DFT results

[r2SCAN+U, at the ground state's structure] monoclinic Sr2LaSbO6 (#14): estimated depth of Ce³⁺'s 5d level below the conduction band = 0.06 eV
[PBEsol, at the ground state's structure] orthorhombic Gd2OS2 (#62): estimated depth of Ce³⁺'s 5d level below the conduction band = 0.13 eV